Calculated properties

* Co2Mn0.75Ti0.25Sn (Fm-3m), randomly substituted solid solution: r2SCAN mean first-shell distance R for Co–Mn pairs 2.59 angstrom, mean first-shell distance R for Co–Ti pairs 2.58 angstrom
* Y1.5In0.5O3 (Ia-3), randomly substituted solid solution: r2SCAN mean first-shell distance R for Y–O pairs 2.28 angstrom, mean first-shell distance R for In–O pairs 2.22 angstrom
* In0.246Ga0.754P (F-43m), random alloy: r2SCAN+rVV10 mean first-shell distance R for In–P pairs 2.51 angstrom, mean first-shell distance R for Ga–P pairs 2.37 angstrom
* In4.5Ga2.5Te10 (R32), randomly substituted solid solution: r2SCAN+rVV10 mean first-shell distance R for In–Ga pairs 2.63 angstrom, mean first-shell distance R for In–Te pairs 2.82 angstrom, mean first-shell distance R for Ga–Te pairs 2.65 angstrom
* LaTi0.625Sc0.375O3 (Pnma), randomly substituted solid solution: r2SCAN+U mean first-shell distance R for Ti–O pairs 2.06 angstrom, mean first-shell distance R for Sc–O pairs 2.09 angstrom
* Ru0.233Rh0.767Al (Pm-3m), randomly substituted solid solution: r2SCAN mean first-shell distance R for Ru–Al pairs 2.56 angstrom, mean first-shell distance R for Rh–Al pairs 2.58 angstrom
* Y0.75Bi0.25VO4 (I41/amd), randomly substituted solid solution: r2SCAN mean first-shell distance R for Y–O pairs 2.37 angstrom, mean first-shell distance R for Bi–O pairs 2.43 angstrom
* MgTiCrO4 (P1), randomly substituted solid solution: r2SCAN+U mean first-shell distance R for Ti–O pairs 2.06 angstrom, mean first-shell distance R for Cr–O pairs 2.01 angstrom